Calculated properties

crystal, system, theory, (1+/0) CTL above the VBM [eV], (1+/0) CTL below the CBM [eV], (0/1-) CTL above the VBM [eV], (0/1-) CTL below the CBM [eV]
chalcopyrite AgGaS2, sulfur-on-gallium antisite, r2SCAN with HSE06 band edges, 0.38, 1.87, 1.11, 1.14